Ag$_2$Mo in Immm by GGA-PBEsol -> unit-cell volume 96.38 Å³, number of atoms in the cell 6, volume per atom 16.06 Å³
SrCaZrTiO6 in I-4 by GGA-PBE -> unit-cell volume 256.1 Å³, number of formula units Z 2
PbO (plumbous oxide) in P4/nmm by LDA -> unit-cell volume 69.90 Å³, number of atoms in the cell 4
CaSrHf2O6 in P4/mmm by GGA-PBEsol -> unit-cell volume (10 atoms) 135.7 Å³, volume per atom 13.57 Å³
Ti$_2$MgB$_6$ in P6/mmm by GGA-PBE -> unit-cell volume 80.37 Å³, number of atoms in the cell 9
AlGaInN$_3$ in P6$_3$mc by PET-MAD-S 1.6 (machine-learned potential) -> unit-cell volume (Z = 2) 148.5 Å³, volume per atom 12.38 Å³
SnCu$_2$Br$_6$ in P$\bar{1}$ by r²SCAN+rVV10 -> unit-cell volume 239.0 Å³, number of atoms in the cell 9
Cu$_2$GeO$_5$ in Pm by r²SCAN -> unit-cell volume 896.8 Å³, number of atoms in the cell 80
Ge$_5$CSi$_{10}$ in P1 by GFN1-xTB (tight binding) -> unit-cell volume 342.8 Å³, number of atoms in the cell 16
HfLi$_2$P$_2$ in P$\bar{3}$m1 by PET-MAD-S 1.6 (machine-learned potential) -> unit-cell volume (Z = 1) 83.66 Å³, volume per atom 16.73 Å³
CdMgSSe in P4/mmm by MS-B86bl -> unit-cell volume 83.77 Å³, number of atoms in the cell 4, volume per atom 20.94 Å³
BeB$_2$S$_4$ in P4$_2$/m by r²SCAN -> unit-cell volume (14 atoms) 336.0 Å³, volume per atom 24.00 Å³
MnRb$_2$Cl$_4$Br$_2$ in I4/mmm by HSE -> unit-cell volume 542.8 Å³, number of formula units Z 2, volume per atom 30.16 Å³
LaO2 in I4/mmm by r²SCAN -> unit-cell volume 81.87 Å³, number of atoms in the cell 6, volume per atom 13.64 Å³
LiAg$_4$I$_5$ in R$\bar{3}$m by BEEF-vdW -> unit-cell volume (hexagonal axes, 30 atoms) 902.6 Å³
NaLaSn3Te5 in R3m by HSE06+D3 -> unit-cell volume (hexagonal axes) 942.3 Å³, number of atoms in the cell 30, volume per atom 31.41 Å³
CaCoIO6 in P312 by r²SCAN -> unit-cell volume 109.3 Å³, number of formula units Z 1, volume per atom 12.14 Å³
SnZr$_2$SrBa$_2$O$_9$ in P3m1 by GGA-PBE -> unit-cell volume 221.6 Å³, number of formula units Z 1, volume per atom 14.78 Å³
NbTi$_4$C$_4$ in C2/m by r²SCAN -> unit-cell volume (Z = 2) 208.3 Å³
GeSeS in Pm by r²SCAN+D4 -> unit-cell volume 148.1 Å³, number of formula units Z 2
BeCeSi in P6$_3$/mmc by GGA-PBE -> unit-cell volume (Z = 2) 110.6 Å³, volume per atom 18.43 Å³
Al$_3$GaN$_3$Sb in Cm by MACE-MPA-0 (machine-learned potential) (remark: doubtful: it relaxed to a cell whose proportions differ from the given one's by over 8%) -> unit-cell volume (Z = 2) 265.9 Å³
Be$_2$CuRu in Fm$\bar{3}$m by r²SCAN -> unit-cell volume (Z = 4) 159.4 Å³
Sn$_2$Al$_3$RuSc$_3$ in P$\bar{6}$2m by r²SCAN -> unit-cell volume 176.2 Å³, number of atoms in the cell 9
AuPd2In in P4/mmm by MS0 -> unit-cell volume 64.80 Å³, number of formula units Z 1, volume per atom 16.20 Å³
HgCd$_5$Te$_6$ in C2 by GGA-PBEsol -> unit-cell volume 821.0 Å³, number of atoms in the cell 24
TiSiC$_2$ in R3m by SevenNet-0 (machine-learned potential) (remark: doubtful: it relaxed to a cell whose proportions differ from the given one's by over 8%) -> unit-cell volume (hexagonal axes) 139.3 Å³, number of atoms in the cell 12
CuSrAsF in P4/nmm by r²SCAN+D3(BJ)-ATM -> unit-cell volume 143.0 Å³, number of formula units Z 2, volume per atom 17.87 Å³
Sn$_4$Rh$_3$NiCa$_2$ in P$\bar{4}$m2 by r²SCAN -> unit-cell volume (Z = 1) 211.2 Å³
MgCd2Te2S in Cmc21 by r²SCAN+rVV10 -> unit-cell volume 727.2 Å³, number of atoms in the cell 24
triclinic Zn2GeSiBiSb3 in P1 by GGA-PBEsol -> unit-cell volume 226.3 Å³, number of atoms in the cell 8
hexagonal cadmium dihydroxide by r²SCAN+rVV10 -> unit-cell volume (5 atoms) 48.50 Å³